Crystal  Symmetry  System  Functional  Binding energy shift [eV]  Initial state part of the shift [eV]  Screening part of the shift [eV]
InOF  Fddd  F 1s core electrons, reference: LiF, in space group 225  DFT-r2SCAN  0.83  2.25  -1.41